Formula & Space group & System & Method & Remark & Result \\
\hline
CuBeGaSe3 & Cm & Si on Ga's site, in the growth that favours it most & r2SCAN with HSE06 band edges & further charges may be stable & midgap formation energy 1.08 eV \\
Ti2Ni3Bi3 & Cmcm & - & r2SCAN+rVV10 & - & calculated density 9.01 g/cm3; formation energy with respect to competing phases 137 meV/atom; crystal binding energy relative to isolated atoms 4.20 eV atom⁻¹; DOS at E$_{F}$ 0.47 per eV per atom \\
CoGeMoSe$_{6}$ & #29 & - & r2SCAN+rVV10 & the magnetic order is undecided & net magnetization 0.11 μB per atom \\
BaNb$_{5}$O$_{8}$ & #83 & neutral Ar in an interstitial position, cell size N$_{atoms}$ = 28 & DFT-r2SCAN & - & mean density of states in a window of roughly ±0.4 eV centred on E$_{F}$ 0.168 states/eV per atom \\